Calculated properties

- tetragonal ZnSnP2 (zinc tin phosphide) (space group P-4m2, No. 115): HSE HSE06 Fermi surface complexity factor for electrons 2.2, HSE06 conduction-band effective mass in the light-mass direction 0.18 m₀, HSE06 conduction-band effective mass in the heavy-mass direction 0.21 m₀, minimum same-k energy spacing from the lowest conduction band to the next near the conduction band minimum in HSE06 0.62 eV, assured electron Fermi-surface complexity factor Nv*K* at the HSE06 level 1.3, assured conduction-band density of states effective mass at the HSE06 level 0.18 m₀
- hexagonal PbTe (lead(II) telluride) (space group P6_3/mmc, No. 194): r2SCAN+rVV10 electron band mass 0.13 m₀; vs lab value: PbTe (halite, Fm-3m): electron mass = 0.21 m_e (density-of-states)
- Ba2Sn0.111Zr0.889O4 (space group I4/mmm, No. 139), randomly mixed alloy: HSE energy gap to the conduction band edge at the zone-boundary point k = (0, 0, 1) 4.85 eV
- orthorhombic BaAl2Te2Se2 (space group Cccm, No. 66): r2SCAN+rVV10 bulk modulus B 28 GPa